{"compound": "LaScCu2Si2", "space_group": "P-3m1", "method": "r²SCAN", "reflectivity at 450 nm [%]": 42, "reflectivity at 550 nm [%]": 51, "reflectivity at 633 nm [%]": 46, "reflectivity at 650 nm [%]": 45}
{"compound": "Ti₂RhGa", "space_group": "Cmmm", "method": "r²SCAN", "reflectivity at 450 nm [%]": 51, "reflectivity at 550 nm [%]": 58, "reflectivity at 633 nm [%]": 56, "reflectivity at 650 nm [%]": 55}
{"compound": "Ca6Pd2Si", "space_group": "P-62m", "method": "r²SCAN", "reflectivity at 450 nm [%]": 42, "reflectivity at 550 nm [%]": 44, "reflectivity at 633 nm [%]": 54, "reflectivity at 650 nm [%]": 52}
{"compound": "Sr₂Pd₃Ga₅", "space_group": "Ibam", "method": "r²SCAN", "reflectivity at 450 nm [%]": 51, "reflectivity at 550 nm [%]": 61, "reflectivity at 633 nm [%]": 69, "reflectivity at 650 nm [%]": 70}
{"compound": "Ca₃Ni₆Sn₅", "space_group": "Immm", "method": "r²SCAN", "reflectivity at 450 nm [%]": 43, "reflectivity at 550 nm [%]": 49, "reflectivity at 633 nm [%]": 53, "reflectivity at 650 nm [%]": 53}
{"compound": "ZrTaMnRu", "space_group": "P4mm", "method": "r²SCAN", "reflectivity at 450 nm [%]": 58, "reflectivity at 550 nm [%]": 56, "reflectivity at 633 nm [%]": 54, "reflectivity at 650 nm [%]": 54}
{"compound": "HoPt2Si", "space_group": "Pnma", "method": "r²SCAN", "reflectivity at 450 nm [%]": 48, "reflectivity at 550 nm [%]": 50, "reflectivity at 633 nm [%]": 51, "reflectivity at 650 nm [%]": 50}
{"compound": "Ti₆C₃ON₂", "space_group": "C2/m", "method": "r²SCAN", "reflectivity at 450 nm [%]": 31, "reflectivity at 550 nm [%]": 29, "reflectivity at 633 nm [%]": 36, "reflectivity at 650 nm [%]": 39}
{"compound": "RuIrO₄", "space_group": "I4₁md", "method": "r²SCAN", "reflectivity at 450 nm [%]": 18, "reflectivity at 550 nm [%]": 22, "reflectivity at 633 nm [%]": 42, "reflectivity at 650 nm [%]": 44}
{"compound": "CaLa₂Zn", "space_group": "P4/mmm", "method": "r²SCAN", "reflectivity at 450 nm [%]": 60, "reflectivity at 550 nm [%]": 61, "reflectivity at 633 nm [%]": 64, "reflectivity at 650 nm [%]": 65}
{"compound": "ErAsSe", "space_group": "Pnma", "method": "r²SCAN", "reflectivity at 450 nm [%]": 33, "reflectivity at 550 nm [%]": 46, "reflectivity at 633 nm [%]": 49, "reflectivity at 650 nm [%]": 50}
{"compound": "Au₅ZnBi", "space_group": "P4/mmm", "method": "r²SCAN", "reflectivity at 450 nm [%]": 66, "reflectivity at 550 nm [%]": 70, "reflectivity at 633 nm [%]": 77, "reflectivity at 650 nm [%]": 78}
{"compound": "ordered Ga₀.₅Al₀.₅", "space_group": "I4₁/amd", "method": "r²SCAN", "reflectivity at 450 nm [%]": 93, "reflectivity at 550 nm [%]": 93, "reflectivity at 633 nm [%]": 92, "reflectivity at 650 nm [%]": 91}
{"compound": "CaNi2Zn3", "space_group": "P6/mmm", "method": "r²SCAN", "reflectivity at 450 nm [%]": 59, "reflectivity at 550 nm [%]": 51, "reflectivity at 633 nm [%]": 47, "reflectivity at 650 nm [%]": 48}
{"compound": "BaNi₂Cu", "space_group": "R3̄m", "method": "r²SCAN", "reflectivity at 450 nm [%]": 48, "reflectivity at 550 nm [%]": 53, "reflectivity at 633 nm [%]": 57, "reflectivity at 650 nm [%]": 58}
{"compound": "TiNi₂Rh", "space_group": "P4/mmm", "method": "r²SCAN", "reflectivity at 450 nm [%]": 69, "reflectivity at 550 nm [%]": 69, "reflectivity at 633 nm [%]": 67, "reflectivity at 650 nm [%]": 67}
{"compound": "HfPtAl₅", "space_group": "P4/mmm", "method": "r²SCAN", "reflectivity at 450 nm [%]": 52, "reflectivity at 550 nm [%]": 52, "reflectivity at 633 nm [%]": 58, "reflectivity at 650 nm [%]": 58}
{"compound": "Sr₂Ir₃AuGa₄", "space_group": "P4̄m2", "method": "r²SCAN", "reflectivity at 450 nm [%]": 56, "reflectivity at 550 nm [%]": 56, "reflectivity at 633 nm [%]": 58, "reflectivity at 650 nm [%]": 58}
{"compound": "Ca₂RhN₂", "space_group": "I4/mmm", "method": "r²SCAN", "reflectivity at 450 nm [%]": 47, "reflectivity at 550 nm [%]": 47, "reflectivity at 633 nm [%]": 39, "reflectivity at 650 nm [%]": 38}
{"compound": "Zr2Ti", "space_group": "Pnma", "method": "r²SCAN", "reflectivity at 450 nm [%]": 57, "reflectivity at 550 nm [%]": 63, "reflectivity at 633 nm [%]": 63, "reflectivity at 650 nm [%]": 63}
{"compound": "ScZrMnNi3", "space_group": "R3m", "method": "r²SCAN", "reflectivity at 450 nm [%]": 54, "reflectivity at 550 nm [%]": 58, "reflectivity at 633 nm [%]": 58, "reflectivity at 650 nm [%]": 59}
{"compound": "Fe", "space_group": "Cmcm", "method": "r²SCAN", "reflectivity at 450 nm [%]": 56, "reflectivity at 550 nm [%]": 56, "reflectivity at 633 nm [%]": 54, "reflectivity at 650 nm [%]": 54}
{"compound": "Pd₄Te", "space_group": "P4̄2₁c", "method": "r²SCAN", "reflectivity at 450 nm [%]": 47, "reflectivity at 550 nm [%]": 51, "reflectivity at 633 nm [%]": 51, "reflectivity at 650 nm [%]": 52}
{"compound": "YMgCu₂", "space_group": "Fm3̄m", "method": "r²SCAN", "reflectivity at 450 nm [%]": 25, "reflectivity at 550 nm [%]": 55, "reflectivity at 633 nm [%]": 71, "reflectivity at 650 nm [%]": 72}
{"compound": "TaNbZn", "space_group": "Cmmm", "method": "r²SCAN", "reflectivity at 450 nm [%]": 57, "reflectivity at 550 nm [%]": 57, "reflectivity at 633 nm [%]": 58, "reflectivity at 650 nm [%]": 58}
{"compound": "Sc₄NiRh₂Au", "space_group": "R3̄m", "method": "r²SCAN", "reflectivity at 450 nm [%]": 30, "reflectivity at 550 nm [%]": 36, "reflectivity at 633 nm [%]": 50, "reflectivity at 650 nm [%]": 52}
{"compound": "La4GeAs2Se", "space_group": "P2/m", "method": "r²SCAN+rVV10", "reflectivity at 450 nm [%]": 32, "reflectivity at 550 nm [%]": 29, "reflectivity at 633 nm [%]": 32, "reflectivity at 650 nm [%]": 32}
{"compound": "Y₂MgInN", "space_group": "P4/mmm", "method": "r²SCAN", "reflectivity at 450 nm [%]": 45, "reflectivity at 550 nm [%]": 43, "reflectivity at 633 nm [%]": 42, "reflectivity at 650 nm [%]": 42}
{"compound": "YCrB4-type TmAlB₄", "method": "r²SCAN", "reflectivity at 450 nm [%]": 42, "reflectivity at 550 nm [%]": 45, "reflectivity at 633 nm [%]": 49, "reflectivity at 650 nm [%]": 49}
{"compound": "Mg₃Pd₃Sn", "space_group": "Cmmm", "method": "r²SCAN", "reflectivity at 450 nm [%]": 37, "reflectivity at 550 nm [%]": 60, "reflectivity at 633 nm [%]": 71, "reflectivity at 650 nm [%]": 72}
{"compound": "ZrNb₃", "space_group": "Immm", "method": "r²SCAN", "reflectivity at 450 nm [%]": 53, "reflectivity at 550 nm [%]": 54, "reflectivity at 633 nm [%]": 60, "reflectivity at 650 nm [%]": 63}
{"compound": "Ba₂Cu₂In", "space_group": "C2/c", "method": "r²SCAN", "reflectivity at 450 nm [%]": 45, "reflectivity at 550 nm [%]": 59, "reflectivity at 633 nm [%]": 65, "reflectivity at 650 nm [%]": 66}